DFT results

Pt1 Zn3 in I4/mmm | optPBE-vdW | density of states within about 0.2 eV of the Fermi level: 0.286 states/eV per atom
Al1 Cu2 Ga1 Se4 in I$\bar{4}$2m, copper-site manganese (Mn$_{Cu}$) | r2SCAN with HSE06 band edges (remark: further charges may be stable) | unpaired electrons (charge +1): 5
Rb3LiTl2F9 in P-3m1 | r²SCAN | states at the Fermi level: 0.11 per eV per atom
Ga1 Sn1 Y2 in P2$_1$/m | r²SCAN | nearest neighbours (Ga–Sn): 2.77 Å | nearest neighbours (Y–Ga): 3.04 Å
Co1 Ni5 in P4/mmm, (101) slab, t$_{film}$ = 4.8 Å | r²SCAN | density of states within about 0.2 eV of the Fermi level: 0.826 states/eV per atom | spin polarisation near the Fermi level: -64.51 % | largest spin moment on one atom: 2.066 μB
LuAgW2O8 in C2/m | r²SCAN | field gradient Vzz (Ag): -8.15 ×10²¹ V/m² | field gradient's asymmetry (Ag): 0.42 | field gradient Vzz (Lu): -12.9 ×10²¹ V/m² | field gradient's asymmetry (Lu): 0.25 | quadrupole coupling size (Lu): 1087 MHz | highest NQR line (Lu): 231 MHz
orthorhombic RuAs$_2$(010) covered by trigonal PdTe$_2$(0001) | r2SCAN+rVV10 | shortest distance across: 2.64 Å | interface dipole: -0.06 eV
melt-quenched amorphous Sc$_{0.4}$O$_{0.6}$, carbon in an interstitial position (C$_{i}$) | HSE (remark: this method failed its lab check; a learned potential made the glass) | standard deviation over sites of the transition level above valence band (+2/-1): 0.19 eV | standard deviation over sites of the transition level above valence band (+2/-2): 0.21 eV
Cd1 Mg3 Te4 in P$\bar{4}$3m | r²SCAN | mean static permittivity: 7.9 | mean polar phonon: 29 meV | mean phonon: 18 meV
dithallium tritelluride (Tl$_2$Te$_3$) in C2/c, electrons in the conduction band | HSE06 with spin–orbit coupling | highest power factor over relaxation time (with a coefficient of at least 100 microvolt per K, 300 K): 6.0 ×10¹⁰ W/(m K² s)
Ag2 Cu1 F4 in Cmmm | r2SCAN+U | computed least direct gap: 1.42 eV
Be1 H1 O5 Pu1 in C2/c | r²SCAN | energy of formation: -2.13 eV per atom